CeMo₂P₂ (I4/mmm, No. 139) by PBE -> volume of the conventional unit cell (Z = 2) 179.2 Å³
LuTaO₄ (P-4m2, No. 115) by MACE-MPA-0 (machine-learned potential) -> unit cell volume (6 atoms) 66.97 Å³
Hg₉Cd₁₁Te₄S₁₆ (P-4, No. 81) by r²SCAN+rVV10 -> cell volume V 1074 Å³, number of formula units Z 1
minium (Pb₃O₄) by r²SCAN -> unit cell volume 525.3 Å³, number of formula units Z 4
Rb₂TiBr₂Cl₄ (I4/mmm, No. 139) by PET-OMat-S+D3(BJ) (machine-learned potential) -> unit cell volume 520.9 Å³, number of formula units Z 2, volume per atom 28.94 Å³
TaNbN2 (P-6m2) by PET-OMat-S (machine-learned potential) -> volume of the conventional unit cell 43.36 Å³, number of atoms in the cell 4
Ta₂ReP (I-42m, No. 121) by r²SCAN+rVV10 -> unit-cell volume 484.5 Å³, number of formula units Z 8
Li₄Ni₃Fe₄O₁₁ (Imm2, No. 44) by r²SCAN+U -> volume of the conventional unit cell 389.4 Å³, number of atoms in the cell 44
AuVSe₃ (C2/m, No. 12) by r²SCAN+rVV10 -> unit-cell volume 908.8 Å³, number of atoms in the cell 40
BaRuO₃ (P321, No. 150) by r²SCAN -> unit cell volume (30 atoms) 439.2 Å³
K₂FeRuS₆ (R3m, No. 160) by B3PW91 -> unit cell volume (hexagonal axes) 682.1 Å³, number of formula units Z 3
B20 NiSi by r²SCAN -> conventional cell volume 88.96 Å³, number of formula units Z 4
In₂GaAlAs₄ (P222₁, No. 17) by r²SCAN -> conventional cell volume 407.2 Å³, number of formula units Z 2
Ag₂Al₂Se₃S (C2, No. 5) by r²SCAN -> unit-cell volume 378.1 Å³, number of formula units Z 2, volume per atom 23.63 Å³
Ba₇SrPd₂Au₆ (Fmm2, No. 42) by PBEsol -> unit cell volume 1970 Å³, number of atoms in the cell 64
LiAlSn₂F₁₂ (R-3, No. 148) by r²SCAN -> unit cell volume (hexagonal axes, 48 atoms) 586.6 Å³
Gd₆Pd₁₃Zn₄ (Im-3m, No. 229) by PBE+U -> volume of the unit cell 883.2 Å³, number of atoms in the cell 46
ordered GaP₀.₂₅Sb₀.₇₅ (P3m1, No. 156) by HSE06 -> conventional cell volume 213.7 Å³, number of atoms in the cell 8, volume per atom 26.71 Å³
Ba₂ZrPbO₆ (Fm-3m, No. 225) by MACE-MPA-0+D3(BJ) (machine-learned potential) -> cell volume V 625.1 Å³, number of atoms in the cell 40
alpha-WP₂ by PBEsol -> cell volume V 173.3 Å³, number of formula units Z 4
AgBiSe₂ (P3m1, No. 156) by r²SCAN+rVV10 -> cell volume 109.0 Å³, number of atoms in the cell 4
Zn₅NiSe₈ (F-43m, No. 216) by PBEsol -> unit cell volume (Z = 4) 1137 Å³
C₂H₁₂In₂N₂ (P2₁/c, No. 14) by PET-MAD-S 1.6+D3(BJ) (machine-learned potential) -> unit cell volume 413.6 Å³, number of formula units Z 2, volume per atom 11.49 Å³
Pd₇Al₃ (C2/m, No. 12) by r²SCAN -> unit cell volume (Z = 2) 288.4 Å³
AuCl (I4₁/amd, No. 141) by HSE06 -> unit-cell volume (16 atoms) 460.5 Å³
CaAu₂Si₂ (I4/mmm, No. 139) by PET-OMat-S (machine-learned potential) -> unit-cell volume (Z = 2) 193.7 Å³, volume per atom 19.37 Å³
BaYCuNiO₅ (P4mm, No. 99) by r²SCAN -> conventional cell volume (Z = 1) 109.5 Å³
Ti₂MnSi₃ (P6₃/mmc, No. 194) by r²SCAN -> cell volume V 156.7 Å³, number of atoms in the cell 12
CsSnCl3 (P63/mmc) by r²SCAN+rVV10 -> unit cell volume (10 atoms) 331.6 Å³
Ag₃ClBr₂ (P-6m2, No. 187) by PBEsol -> volume of the conventional unit cell (6 atoms) 134.0 Å³
InGaAl₂O₆ (Cm, No. 8) by MACE-MPA-0 (machine-learned potential) -> volume of the unit cell 222.7 Å³, number of atoms in the cell 20
ordered NaCl₀.₇₅Br₀.₂₅ (Pm-3m, No. 221) by PBEsol -> unit-cell volume 185.3 Å³, number of atoms in the cell 8